compound & symmetry & theory & result \\
\hline
MgO6Pt2Rh & Cmmm & r²SCAN & unscreened intraband plasma energy 2.20 eV; minimum unscreened plasma energy over polarizations 0.68 eV; energy of the lowest-lying plasmon 1.30 eV; transparency window width above the plasmon energy 0.06 eV; solar absorptance αs (opaque) 66 %; daylight transmission at 10 nm thickness 52 % \\
FeCu4ZnAl2 & P4/mmm & r²SCAN & unscreened intraband plasma energy 6.73 eV; minimum unscreened plasma energy over polarizations 6.49 eV; energy of the lowest-lying plasmon 15.51 eV; quasi-static Q_LSPR (−ε1/ε2) at 633 nm 0.19; solar absorptance αs (opaque) 36 %; daylight transmission at 10 nm thickness 29 % \\
RuY3 & Cmcm & r²SCAN & unscreened intraband plasma energy 2.59 eV; minimum unscreened plasma energy over polarizations 2.03 eV; energy of the lowest-lying plasmon 11.88 eV; solar absorptance αs (opaque) 43 %; daylight transmission at 10 nm thickness 24 %; spectral width of the hyperbolic regime 0.00 eV \\
Sc3MgAl2 & P4/mmm & r²SCAN & unscreened intraband plasma energy 3.12 eV; minimum unscreened plasma energy over polarizations 2.84 eV; energy of the lowest-lying plasmon 13.67 eV; quasi-static Q_LSPR (−ε1/ε2) at 633 nm 0.14; solar absorptance αs (opaque) 42 %; daylight transmission at 10 nm thickness 20 % \\
CuPt3Sc2Si4 & P-4m2 & r²SCAN & unscreened intraband plasma energy 4.75 eV; minimum unscreened plasma energy over polarizations 4.63 eV; energy of the lowest-lying plasmon 19.53 eV; solar absorptance αs (opaque) 44 %; daylight transmission at 10 nm thickness 36 %; spectral width of the hyperbolic regime 0.00 eV \\
InSb2Se & R3m & r²SCAN+rVV10 & unscreened intraband plasma energy 3.88 eV; minimum unscreened plasma energy over polarizations 3.65 eV; energy of the lowest-lying plasmon 14.99 eV; onset of interband transitions 0.72 eV; solar absorptance αs (opaque) 51 %; daylight transmission at 10 nm thickness 19 % \\
BaCa2Ag3 & P4/mmm & r²SCAN & unscreened intraband plasma energy 4.34 eV; minimum unscreened plasma energy over polarizations 4.28 eV; energy of the lowest-lying plasmon 7.01 eV; quasi-static Q_LSPR (−ε1/ε2) at 633 nm 0.06; solar absorptance αs (opaque) 37 %; daylight transmission at 10 nm thickness 36 % \\
Ga3Pd12Sn & P4/mmm & r²SCAN & unscreened intraband plasma energy 4.05 eV; minimum unscreened plasma energy over polarizations 3.70 eV; quasi-static Q_LSPR (−ε1/ε2) at 633 nm 0.22; solar absorptance αs (opaque) 38 %; daylight transmission at 10 nm thickness 15 %; spectral width of the hyperbolic regime 0.00 eV \\
SrSc4Al5 & P4/mmm & r²SCAN & unscreened intraband plasma energy 3.12 eV; minimum unscreened plasma energy over polarizations 1.09 eV; energy of the lowest-lying plasmon 13.53 eV; quasi-static Q_LSPR (−ε1/ε2) at 633 nm 0.02; solar absorptance αs (opaque) 43 %; daylight transmission at 10 nm thickness 19 % \\
B2La3Pt13 & P6/mmm & r²SCAN & unscreened intraband plasma energy 3.21 eV; minimum unscreened plasma energy over polarizations 2.77 eV; energy of the lowest-lying plasmon 12.11 eV; quasi-static Q_LSPR (−ε1/ε2) at 633 nm 0.15; solar absorptance αs (opaque) 38 %; daylight transmission at 10 nm thickness 21 % \\
Ti3Zn & Pmmn & r²SCAN & unscreened intraband plasma energy 2.05 eV; minimum unscreened plasma energy over polarizations 1.72 eV; energy of the lowest-lying plasmon 15.49 eV; quasi-static Q_LSPR (−ε1/ε2) at 633 nm 0.03; solar absorptance αs (opaque) 41 %; daylight transmission at 10 nm thickness 19 % \\
PtRh2V & P4/mmm & r²SCAN & unscreened intraband plasma energy 5.09 eV; minimum unscreened plasma energy over polarizations 4.99 eV; energy of the lowest-lying plasmon 22.40 eV; quasi-static Q_LSPR (−ε1/ε2) at 633 nm 0.25; solar absorptance αs (opaque) 29 %; daylight transmission at 10 nm thickness 8 % \\
NiScSi2 & Cmcm & r²SCAN & unscreened intraband plasma energy 4.59 eV; minimum unscreened plasma energy over polarizations 3.67 eV; energy of the lowest-lying plasmon 17.96 eV; solar absorptance αs (opaque) 46 %; daylight transmission at 10 nm thickness 24 %; spectral width of the hyperbolic regime 0.00 eV \\
Ca2Mg3Zn4 & Cmce & r²SCAN & unscreened intraband plasma energy 4.22 eV; minimum unscreened plasma energy over polarizations 3.92 eV; energy of the lowest-lying plasmon 11.24 eV; quasi-static Q_LSPR (−ε1/ε2) at 633 nm 1.2; solar absorptance αs (opaque) 25 %; daylight transmission at 10 nm thickness 30 % \\
Sc2AgAl2 & C2/m & r²SCAN & unscreened intraband plasma energy 2.84 eV; minimum unscreened plasma energy over polarizations 2.52 eV; energy of the lowest-lying plasmon 13.19 eV; quasi-static Q_LSPR (−ε1/ε2) at 633 nm 0.38; solar absorptance αs (opaque) 42 %; daylight transmission at 10 nm thickness 37 % \\
In2SnSbTe4 & P2/m & r²SCAN+rVV10 & unscreened intraband plasma energy 3.96 eV; minimum unscreened plasma energy over polarizations 3.88 eV; energy of the lowest-lying plasmon 14.65 eV; quasi-static Q_LSPR (−ε1/ε2) at 633 nm 0.27; solar absorptance αs (opaque) 34 %; daylight transmission at 10 nm thickness 14 % \\
AlCaIrSr & R3m & r²SCAN+rVV10 & unscreened intraband plasma energy 3.38 eV; minimum unscreened plasma energy over polarizations 3.17 eV; energy of the lowest-lying plasmon 8.52 eV; solar absorptance αs (opaque) 42 %; daylight transmission at 10 nm thickness 35 %; spectral width of the hyperbolic regime 0.00 eV \\
AsMgRh & P-62m & r²SCAN & unscreened intraband plasma energy 4.17 eV; minimum unscreened plasma energy over polarizations 1.65 eV; energy of the lowest-lying plasmon 18.55 eV; solar absorptance αs (opaque) 46 %; daylight transmission at 10 nm thickness 35 %; spectral width of the hyperbolic regime 0.62 eV \\
AuCuPtSc & I-4m2 & r²SCAN & unscreened intraband plasma energy 4.84 eV; minimum unscreened plasma energy over polarizations 4.29 eV; energy of the lowest-lying plasmon 11.20 eV; onset of interband transitions 0.55 eV; solar absorptance αs (opaque) 44 %; daylight transmission at 10 nm thickness 17 % \\
MnFe3 & P-6m2 & r²SCAN & unscreened intraband plasma energy 6.23 eV; minimum unscreened plasma energy over polarizations 6.06 eV; quasi-static Q_LSPR (−ε1/ε2) at 633 nm 0.08; solar absorptance αs (opaque) 37 %; daylight transmission at 10 nm thickness 24 % \\
Pt2AuZn6 & C2/m & r²SCAN & unscreened intraband plasma energy 6.58 eV; minimum unscreened plasma energy over polarizations 6.02 eV; energy of the lowest-lying plasmon 14.38 eV; quasi-static Q_LSPR (−ε1/ε2) at 633 nm 0.57; solar absorptance αs (opaque) 29 %; daylight transmission at 10 nm thickness 25 % \\
Au3LaY2 & P4/mmm & r²SCAN & unscreened intraband plasma energy 4.94 eV; minimum unscreened plasma energy over polarizations 3.73 eV; energy of the lowest-lying plasmon 11.90 eV; quasi-static Q_LSPR (−ε1/ε2) at 633 nm 0.41; solar absorptance αs (opaque) 38 %; daylight transmission at 10 nm thickness 39 % \\
Ag5InZn4 & P4/mmm & r²SCAN & unscreened intraband plasma energy 8.24 eV; minimum unscreened plasma energy over polarizations 7.17 eV; energy of the lowest-lying plasmon 9.74 eV; quasi-static Q_LSPR (−ε1/ε2) at 633 nm 0.91; solar absorptance αs (opaque) 20 %; daylight transmission at 10 nm thickness 22 % \\
HfGeS & P4/nmm & r²SCAN & unscreened intraband plasma energy 3.17 eV; minimum unscreened plasma energy over polarizations 1.08 eV; energy of the lowest-lying plasmon 20.46 eV; solar absorptance αs (opaque) 53 %; daylight transmission at 10 nm thickness 31 %; spectral width of the hyperbolic regime 0.57 eV \\
Ba4Cd3Tl & I4/mmm & r²SCAN & unscreened intraband plasma energy 3.42 eV; energy of the lowest-lying plasmon 7.62 eV; quasi-static Q_LSPR (−ε1/ε2) at 633 nm 0.51; solar absorptance αs (opaque) 37 %; daylight transmission at 10 nm thickness 37 %; spectral width of the hyperbolic regime 0.00 eV \\
Al4LaRh2Sr & Amm2 & r²SCAN & unscreened intraband plasma energy 3.64 eV; minimum unscreened plasma energy over polarizations 3.03 eV; energy of the lowest-lying plasmon 13.69 eV; quasi-static Q_LSPR (−ε1/ε2) at 633 nm 0.23; solar absorptance αs (opaque) 42 %; daylight transmission at 10 nm thickness 37 % \\
La2Rh5Zn12 & R-3m & r²SCAN & unscreened intraband plasma energy 2.72 eV; energy of the lowest-lying plasmon 12.46 eV; quasi-static Q_LSPR (−ε1/ε2) at 633 nm 0.34; solar absorptance αs (opaque) 38 %; daylight transmission at 10 nm thickness 25 %; spectral width of the hyperbolic regime 0.00 eV \\
Al2La5 & Ibam & r²SCAN & unscreened intraband plasma energy 2.43 eV; minimum unscreened plasma energy over polarizations 2.07 eV; energy of the lowest-lying plasmon 11.53 eV; quasi-static Q_LSPR (−ε1/ε2) at 633 nm 0.34; solar absorptance αs (opaque) 34 %; daylight transmission at 10 nm thickness 19 % \\
Pt2ScSn & Fm-3m & r²SCAN & unscreened intraband plasma energy 5.91 eV; energy of the lowest-lying plasmon 13.33 eV; quasi-static Q_LSPR (−ε1/ε2) at 633 nm 1.2; solar absorptance αs (opaque) 36 %; daylight transmission at 10 nm thickness 53 %; absorptive part ε2 of the interband dielectric function averaged from 800 to 2500 nm 38 \\
BaCu2S3 & Immm & r²SCAN & unscreened intraband plasma energy 3.87 eV; minimum unscreened plasma energy over polarizations 2.06 eV; energy of the lowest-lying plasmon 2.58 eV; transparency window width above the plasmon energy 0.00 eV; solar absorptance αs (opaque) 59 %; daylight transmission at 10 nm thickness 75 % \\
BaLaSe2 & R-3m & r²SCAN+rVV10 & unscreened intraband plasma energy 3.91 eV; energy of the lowest-lying plasmon 1.56 eV; transparency window width above the plasmon energy 0.00 eV; solar absorptance αs (opaque) 62 %; daylight transmission at 10 nm thickness 86 %; spectral width of the hyperbolic regime 0.00 eV \\
Ga4MgSr5 & P4/mmm & r²SCAN & unscreened intraband plasma energy 4.58 eV; minimum unscreened plasma energy over polarizations 3.82 eV; energy of the lowest-lying plasmon 10.42 eV; quasi-static Q_LSPR (−ε1/ε2) at 633 nm 0.75; solar absorptance αs (opaque) 32 %; daylight transmission at 10 nm thickness 38 % \\